First-principles data

Crystal, Symmetry, Method, Result
Ti2RhCu, "P4/mmm, no. 123", r²SCAN, Drude plasma frequency 3.09 eV; rms band velocity at the Fermi level 2.93 ×10⁵ m/s; ρ0λ product 16.6 ×10⁻¹⁶ Ω m²; lowest plasma frequency ωp 2.73 eV; maximum plasma frequency 3.25 eV; ρ × λ (best axis) 16.0 ×10⁻¹⁶ Ω m²
Ni2Rh9Pt, P4/mmm, r²SCAN, Drude plasma frequency 4.92 eV; rms band velocity at the Fermi level 3.35 ×10⁵ m/s; ρ0λ product 7.63 ×10⁻¹⁶ Ω m²; lowest plasma frequency ωp 3.74 eV; maximum plasma frequency 5.41 eV; ρ × λ (best axis) 6.41 ×10⁻¹⁶ Ω m²
Sc2Pt5Au, "Pbam, no. 55", r²SCAN, Drude plasma frequency 3.32 eV; rms band velocity at the Fermi level 4.03 ×10⁵ m/s; ρ0λ product 21.6 ×10⁻¹⁶ Ω m²; lowest plasma frequency ωp 2.95 eV; maximum plasma frequency 3.76 eV; ρ × λ (best axis) 15.4 ×10⁻¹⁶ Ω m²
InGaTe, "P3m1, no. 156", r²SCAN+rVV10, Drude plasma frequency 5.20 eV; rms band velocity at the Fermi level 9.75 ×10⁵ m/s; ρ0λ product 18.8 ×10⁻¹⁶ Ω m²; lowest plasma frequency ωp 4.95 eV; maximum plasma frequency 5.67 eV; ρ × λ (best axis) 16.4 ×10⁻¹⁶ Ω m²
Mg3Pd7As4, "C2/m, no. 12", r²SCAN, Drude plasma frequency 3.34 eV; rms band velocity at the Fermi level 4.51 ×10⁵ m/s; ρ0λ product 22.0 ×10⁻¹⁶ Ω m²; lowest plasma frequency ωp 2.18 eV; maximum plasma frequency 4.08 eV; ρ × λ (best axis) 15.3 ×10⁻¹⁶ Ω m²
Mg14AgGa, "Amm2, no. 38", r²SCAN, Drude plasma frequency 5.43 eV; rms band velocity at the Fermi level 8.20 ×10⁵ m/s; ρ0λ product 14.5 ×10⁻¹⁶ Ω m²; lowest plasma frequency ωp 5.24 eV; maximum plasma frequency 5.53 eV; ρ × λ (best axis) 14.0 ×10⁻¹⁶ Ω m²
Ca2Au3In4Ge2, "Cmmm, no. 65", r²SCAN, Drude plasma frequency 5.07 eV; rms band velocity at the Fermi level 8.04 ×10⁵ m/s; ρ0λ product 16.2 ×10⁻¹⁶ Ω m²; lowest plasma frequency ωp 3.70 eV; maximum plasma frequency 5.85 eV; ρ × λ (best axis) 12.2 ×10⁻¹⁶ Ω m²
MgTiRh, "P4/nmm, no. 129", r²SCAN, Drude plasma frequency 3.26 eV; rms band velocity at the Fermi level 3.59 ×10⁵ m/s; ρ0λ product 17.9 ×10⁻¹⁶ Ω m²; lowest plasma frequency ωp 2.25 eV; maximum plasma frequency 3.66 eV; ρ × λ (best axis) 14.6 ×10⁻¹⁶ Ω m²
Ni5B3, "I4/mcm, no. 140", r²SCAN, Drude plasma frequency 3.49 eV; rms band velocity at the Fermi level 2.94 ×10⁵ m/s; ρ0λ product 12.7 ×10⁻¹⁶ Ω m²; lowest plasma frequency ωp 2.80 eV; maximum plasma frequency 3.79 eV; ρ × λ (best axis) 11.0 ×10⁻¹⁶ Ω m²
AgInSe2, "P3m1, no. 156", r²SCAN+rVV10, Drude plasma frequency 1.13 eV; rms band velocity at the Fermi level 2.61 ×10⁵ m/s; ρ0λ product 115 ×10⁻¹⁶ Ω m²; lowest plasma frequency ωp 0.80 eV; maximum plasma frequency 1.26 eV; ρ × λ (best axis) 91.6 ×10⁻¹⁶ Ω m²
LaZnSnH, "P4/nmm, no. 129", r²SCAN, Drude plasma frequency 2.09 eV; rms band velocity at the Fermi level 6.39 ×10⁵ m/s; ρ0λ product 76.8 ×10⁻¹⁶ Ω m²; lowest plasma frequency ωp 1.50 eV; maximum plasma frequency 2.32 eV; ρ × λ (best axis) 64.9 ×10⁻¹⁶ Ω m²
Sc2Ni2Ga, "Cmmm, no. 65", r²SCAN, Drude plasma frequency 4.72 eV; rms band velocity at the Fermi level 4.96 ×10⁵ m/s; ρ0λ product 11.6 ×10⁻¹⁶ Ω m²; lowest plasma frequency ωp 2.79 eV; maximum plasma frequency 5.60 eV; ρ × λ (best axis) 8.23 ×10⁻¹⁶ Ω m²
L12 MnPd3, Pm-3m, r²SCAN, Drude plasma frequency 4.12 eV; rms band velocity at the Fermi level 3.51 ×10⁵ m/s; ρ0λ product 12.8 ×10⁻¹⁶ Ω m²
CaAlB14, "Imma, no. 74", r²SCAN, Drude plasma frequency 2.58 eV; rms band velocity at the Fermi level 5.33 ×10⁵ m/s; ρ0λ product 40.7 ×10⁻¹⁶ Ω m²; lowest plasma frequency ωp 2.12 eV; maximum plasma frequency 2.97 eV; ρ × λ (best axis) 29.1 ×10⁻¹⁶ Ω m²
La5As4S, "Immm, no. 71", r²SCAN+rVV10, Drude plasma frequency 2.94 eV; rms band velocity at the Fermi level 6.36 ×10⁵ m/s; ρ0λ product 37.6 ×10⁻¹⁶ Ω m²; lowest plasma frequency ωp 2.77 eV; maximum plasma frequency 3.07 eV; ρ × λ (best axis) 33.8 ×10⁻¹⁶ Ω m²
Sr2CaAl2Ge2, "Immm, no. 71", r²SCAN, Drude plasma frequency 2.34 eV; rms band velocity at the Fermi level 4.51 ×10⁵ m/s; ρ0λ product 43.1 ×10⁻¹⁶ Ω m²; lowest plasma frequency ωp 0.77 eV; maximum plasma frequency 2.89 eV; ρ × λ (best axis) 25.6 ×10⁻¹⁶ Ω m²